Computed values

compound & symmetry & theory & computed energy gap [eV] \\
\hline
orthorhombic K3SbO4 & Pmn21, No. 31 & DD-r2SCANH with spin-orbit coupling & 7.0 \\